Q: What does r2SCAN meta-GGA give for ZrNi2Ga on AlP(001)?
A: The interfacial energy is 0.70 J/m2.

Q: What does BLYP give for Ga3AlAsBi3 in Pmm2?
A: The calculated bandgap energy is 0.00 eV.

Q: What does DFT (PBEsol) give for CdHgZn6Se8 in P-42m?
A: The incompressibility is 61 GPa.

Q: What does r²SCAN + spin-orbit coupling give for CB electrons in CsSbS2 in P21/c?
A: The thermopower at 900 K for a doping level of 1e+18 cm⁻³ is -646 μV/K, the thermopower at 900 K for a doping level of 1e+19 cm⁻³ is -448 μV/K, the thermopower at 900 K for a doping level of 1e+20 cm⁻³ is -250 μV/K and the thermopower at 900 K for a doping level of 1e+21 cm⁻³ is -64 μV/K.

Q: What does r2SCAN meta-GGA give for the (11-3) facet of sodium praseodymium osmium oxide NaPr2OsO6 in P21/c (O termination above 2 O)?
A: The outward shift δz of outer O atoms with respect to mid-slab is -0.18 Å.

Task: estimate the MACE-MPA-0 (machine-learned potential) result for Sr5BiPO2 in Cm.
Answer: formation energy per atom -1.74 eV per atom

Q: What does DFT (PBEsol) give for intermetallic NaBaHgBi in F-43m?
A: The incompressibility is 28 GPa.

Task: estimate the r²SCAN+rVV10 result for the sodium yttrium selenide NaYSe2 in R-3m.
Answer: E(VB) − E(VB−1) 0.00 eV